DFT results

MnSnS4 [P2/m]; r²SCAN+rVV10; in-plane electron effective mass 0.57 m_0; electron density-of-states effective mass 0.82 m_0; N_c at 300 K 1.9e+19 cm^-3; energy offset of the next same-spin conduction band 0.30 eV; m_h* 1.0 m_0; in-plane hole effective mass m*_h,∥ 4.6 m_0
LiSO3Br [C2/m]; r²SCAN+rVV10; in-plane electron effective mass 2.9 m_0; electron density-of-states effective mass 1.6 m_0; N_c at 300 K 5e+19 cm^-3; energy of the next conduction band above the lowest one 0.39 eV; m_h* 2.8 m_0; in-plane hole effective mass m*_h,∥ 2.1 m_0